Simulation summary

Formula  Space group  Theory  Result
BiSc31O64  Cm  r2SCAN  volume of the unit cell 2047 Å³; number of atoms in the cell 192; volume per atom 10.66 Å³
BiIn3Pd8  P-6m2  MACE-MPA-0 (machine-learned potential)  volume of the unit cell 213.0 Å³; number of formula units Z 1
Nb7HfC2N6  Pmm2  PBE  volume of the unit cell (Z = 1) 176.7 Å³
Bi2CoHf6  P-62m  MACE-MPA-0 (machine-learned potential)  volume of the unit cell 191.8 Å³; number of formula units Z 1
GaInSc2Se6  P-3m1  PBE  volume of the unit cell 266.8 Å³; number of formula units Z 1
NaCl-type tin(II) selenide  -  PBE  volume of the unit cell (8 atoms) 221.1 Å³
V3K3O8  P-3m1  PBE+U  volume of the unit cell (14 atoms) 216.9 Å³
RbBrF2  R-3m  PET-MAD-S 1.6 (machine-learned potential)  volume of the unit cell (hexagonal axes) 323.8 Å³; number of formula units Z 3